Computed values

| Compound | Space group | Functional | Result |
|---|---|---|---|
| BiRb₂Te₄Y | P2/m | PBEsol | unit-cell volume (Z = 1) 295.6 Å³ |
| HfMoGe2 | R-3m | HSE06 | unit-cell volume (hexagonal axes) 215.6 Å³; number of formula units Z 3 |